Simulation summary

formula	space group	functional	remark	result
GeGaSbS	P3m1	PBEsol+D3(BJ)	doubtful: it relaxed to a cell whose proportions differ from the given one's by over 8%	volume of the conventional unit cell 94.65 Å³; number of formula units Z 1
Fe2BiO5	Pbam	r²SCAN+U	-	volume of the conventional unit cell 384.0 Å³; number of formula units Z 4
MoZr3	Cmmm	PET-OMAD-S (machine-learned potential)	-	volume of the conventional unit cell 317.8 Å³; number of atoms in the cell 16; volume per atom 19.86 Å³
In6As5Sb	Pmm2	GFN1-xTB (tight binding)	-	volume of the conventional unit cell (12 atoms) 349.6 Å³
PtCoF6	R-3	DFT (PBEsol)	-	volume of the conventional unit cell (hexagonal axes, 24 atoms) 296.4 Å³
Hg4CdZnSe2Te4	C2	r²SCAN+rVV10	-	volume of the conventional unit cell (Z = 2) 692.6 Å³; volume per atom 28.86 Å³
KOs(PO4)2	R-3	DFT (r2SCAN)	-	volume of the conventional unit cell (hexagonal axes) 501.5 Å³; number of formula units Z 3; volume per atom 13.93 Å³
ZrIn2Zn	I4/mmm	DFT (PBEsol)	-	volume of the conventional unit cell (Z = 2) 160.7 Å³
C8H14CdO12	P-1	r²SCAN+rVV10	-	volume of the conventional unit cell 316.4 Å³; number of atoms in the cell 35; volume per atom 9.040 Å³
Tl2Ba2CuO6	I4/mmm	DFT (PBEsol)	-	volume of the conventional unit cell 344.3 Å³; number of atoms in the cell 22
Ag4HfMg	Cmmm	SevenNet-l3i5 (machine-learned potential)	-	volume of the conventional unit cell (12 atoms) 224.7 Å³
MnCe2Li3S6	C2/m	DFT (r2SCAN)	-	volume of the conventional unit cell 489.1 Å³; number of atoms in the cell 24
W2TaZrN4	R-3m	DFT (PBEsol)	-	volume of the conventional unit cell (hexagonal axes) 252.8 Å³; number of atoms in the cell 24; volume per atom 10.53 Å³
rock-salt caesium hydride	Fm-3m	WC	-	volume of the conventional unit cell 245.7 Å³; number of atoms in the cell 8
In3Al2AsSb4	R3m	BEEF-vdW	-	volume of the conventional unit cell (hexagonal axes) 992.6 Å³; number of formula units Z 3
tetragonal Pb2CsBr5	I4/mcm	PET-OMAD-S (machine-learned potential)	-	volume of the conventional unit cell (Z = 4) 1069 Å³